Calculated properties

1. tetragonal BaCa2Ti2H14 (I4/mmm, no. 139): r²SCAN unit cell volume (Z = 2) 367.8 Å³
2. MnTcO3 (Pnma): HSE06 cell volume V (20 atoms) 212.8 Å³
3. cubic PdIn (Pm-3m, no. 221): LDA conventional cell volume 33.14 Å³, number of atoms in the cell 2
4. Sc2Te3 (Immm): HSE06+D3 volume of the unit cell 281.2 Å³, number of atoms in the cell 10, volume per atom 28.12 Å³
5. monoclinic TaVO5 (Pm, no. 6): PBE unit cell volume 90.38 Å³, number of atoms in the cell 7, volume per atom 12.91 Å³
6. orthorhombic PtBiSe (Pmn2_1, no. 31): BEEF-vdW volume of the conventional unit cell (6 atoms) 150.4 Å³, volume per atom 25.06 Å³
7. monoclinic Ni2Pd (P2/m, no. 10): EAM (force field) cell volume V 74.66 Å³, number of atoms in the cell 6
8. monoclinic cadmium metastannate (C2/m, no. 12): MACE-MPA-0+D3(BJ) (machine-learned potential) unit cell volume (Z = 4) 273.1 Å³
9. orthorhombic CaMgY4O8 (Amm2, no. 38): MACE-MPA-0+D3(BJ) (machine-learned potential) cell volume (28 atoms) 382.7 Å³
10. monoclinic Ni3RhGe4 (Pm, no. 6): r²SCAN unit cell volume 110.4 Å³, number of formula units Z 1
11. cubic SrTiO3 (Pm-3m): PBEsol volume of the unit cell (5 atoms) 59.00 Å³
12. monoclinic Ta30N49 (Cm, no. 8): r²SCAN unit cell volume (158 atoms) 2041 Å³
13. AgCu7 (Fm-3m): PBEsol volume of the conventional unit cell (32 atoms) 386.0 Å³, volume per atom 12.06 Å³
14. cubic NaMgPtH6 (F-43m, no. 216): r²SCAN volume of the conventional unit cell 316.4 Å³, number of atoms in the cell 36, volume per atom 8.790 Å³
15. monoclinic Ba4PN (P2/m, no. 10): MACE-MPA-0 (machine-learned potential) unit cell volume 254.0 Å³, number of atoms in the cell 6, volume per atom 42.33 Å³
16. Sr2LaNbO6 (Fm-3m): r²SCAN volume of the unit cell 637.4 Å³, number of formula units Z 4
17. orthorhombic RbB3C5 (Amm2, no. 38): PBEsol unit cell volume 267.5 Å³, number of atoms in the cell 18, volume per atom 14.86 Å³
18. monoclinic potassium tetrafluoroiodate(III) (C2/m, no. 12): PBE0 volume of the unit cell (Z = 2) 249.5 Å³, volume per atom 20.79 Å³
19. rhombohedral Hf2ZrB4C (R-3m, no. 166): r²SCAN conventional cell volume (hexagonal axes) 256.8 Å³, number of atoms in the cell 24
20. MnIr3Al2 (P-3m1): PBEsol unit-cell volume 80.52 Å³, number of formula units Z 1
21. monoclinic Cs8Cd7In8RuF48 (Cm, no. 8): PBE0 unit cell volume (Z = 2) 2676 Å³, volume per atom 18.58 Å³
22. cubic cadmium pyrotantalate (Fd-3m, no. 227): PBEsol cell volume (88 atoms) 1118 Å³
23. rhombohedral Mg4IrCu2 (R-3m, no. 166): MACE-MPA-0 (machine-learned potential) conventional cell volume (hexagonal axes) 363.1 Å³, number of formula units Z 3
24. tetragonal Ti2Rh (I4/mmm, no. 139): revTPSS unit cell volume 89.50 Å³, number of formula units Z 2